At the r2SCAN with spin–orbit coupling level, wurtzite gallium arsenide (space group P63mc) (remark: The undoped crystal's own electrons and holes change the coefficient by 10 μV/K or more up to 10¹⁸ per cm³ at 900 K, and the second set's often at heavier doping and lower temperature too. Those values hang on the gap, and on giving electrons and holes the same relaxation time. r2SCAN usually makes a gap too narrow. HSE06 gives these bands a gap of 1.23 eV) shows a Seebeck coefficient along a at zero doping and T = 600 K of -582 μV/K, a Seebeck coefficient along a at zero doping and T = 900 K of -424 μV/K, a c-axis Seebeck coefficient αc (undoped, T = 600 K) of -608 μV/K and a c-axis Seebeck coefficient αc (undoped, T = 900 K) of -413 μV/K.
According to r2SCAN meta-GGA, ZrSr4N4 (space group P-1) (spin polarization neglected) has a V/N of 20 A^3/atom.
At the r2SCAN+rVV10 level, Ba3AgUS6 (space group R-3c) shows an E_above_hull of 0.0 meV atom⁻¹, an E_coh of 5.07 eV/atom, a density of 5.28 g/cm³ and a ΔEf with SOC of -1.956 eV/atom.
According to r2SCAN meta-GGA, ZnPa2Si3 (space group P-6m2) has an imaginary part of the interband dielectric function at 0.5 eV of 99, an imaginary part of the interband dielectric function at 0.75 eV of 55, an imaginary part of the interband dielectric function at 1 eV of 32, an imaginary part of the interband dielectric function at 1.25 eV of 20, an imaginary part of the interband dielectric function at 1.5 eV of 17 and an imaginary part of the interband dielectric function at 2 eV of 18.